Computed values

Co₂Cu (space group P3̄m1) by r²SCAN+SOC => orbital moments (spins along c, Co) 0.075 μB, orbital moments (spins along a, Co) 0.074 μB
Co₂Ni₅Pt (space group Pbam) by r²SCAN+SOC => orbital moments (spins along a, Co) 0.091 μB, orbital moments (spins along a, Pt) 0.095 μB, orbital moments (spins along b, Co) 0.091 μB, orbital moments (spins along b, Pt) 0.091 μB
Na₂InVF₈ (space group Cmmm) by r²SCAN+SOC => orbital moments (spins along a, V) -0.047 μB, orbital moments (spins along c, V) -0.032 μB
CoNi₉Ge₂ (space group P4/mmm) by r²SCAN+SOC => orbital moments (spins along c, Co) 0.075 μB, orbital moments (spins along a, Co) 0.079 μB
MgNi4Rh (space group F-43m) by r²SCAN+SOC => orbital moments (spins along a, Ni) 0.039 μB, orbital moments (spins along a, Rh) 0.088 μB
MnRhAu₂ (space group P4/mmm) by r²SCAN+SOC => orbital moments (spins along a, Rh) -0.010 μB
Co₁₁Ni₄ (space group P4₂/mnm) by r²SCAN+SOC => orbital moments (spins along a, Ni) 0.035 μB
CrV₄Se₈ (space group F4̄3m) by r²SCAN+SOC => orbital moments (spins along a, Cr) -0.007 μB, orbital moments (spins along a, V) -0.021 μB
Fe₃NiSi (space group P2₁3) by r²SCAN+SOC => orbital moments (spins along a, Fe) 0.046 μB, orbital moments (spins along a, Ni) 0.026 μB
Ac₃AlVS₇ (space group P6₃) by r²SCAN+SOC => orbital moments (spins along c, V) -0.022 μB, orbital moments (spins along a, V) -0.025 μB
NiPd₆Zn₂ (space group P4₂/mnm) by r²SCAN+SOC => orbital moments (spins along c, Ni) 0.074 μB, orbital moments (spins along a, Ni) 0.066 μB
V₂MnCo₃Ga₂ (space group Pn3̄m) by r²SCAN+SOC => orbital moments (spins along a, Mn) 0.018 μB, orbital moments (spins along a, Co) 0.026 μB